Computed values

compound  space group  functional  result
Hf2Co2Ni  Immm, #71  r²SCAN  E_hull 158 meV atom⁻¹; E_coh per atom 5.62 eV/atom; DOS at E_F 0.75 per eV per atom; bare linear specific-heat coefficient γ_b 8.85 mJ/(mol K²); theoretical density 12.05 g/cm3; formation energy with SOC -0.261 eV/atom
C6HN2OS4  Fdd2, #43  r²SCAN+rVV10  E_hull 340 meV atom⁻¹; E_coh per atom 5.10 eV/atom; DOS at E_F 0.29 per eV per atom; bare linear specific-heat coefficient γ_b 9.7 mJ/(mol K²); theoretical density 2.16 g/cm3
HfNiRhPt  Pmmm, #47  r²SCAN  E_hull 0.0 meV atom⁻¹; E_coh per atom 6.41 eV/atom; DOS at E_F 0.42 per eV per atom; bare linear specific-heat coefficient γ_b 4.00 mJ/(mol K²); theoretical density 15.16 g/cm3; formation energy with SOC -0.869 eV/atom
RuZn6  Fm-3m, #225  r²SCAN  E_hull 0.0 meV atom⁻¹; E_coh per atom 2.32 eV/atom; DOS at E_F 0.41 per eV per atom; bare linear specific-heat coefficient γ_b 6.79 mJ/(mol K²); theoretical density 7.86 g/cm3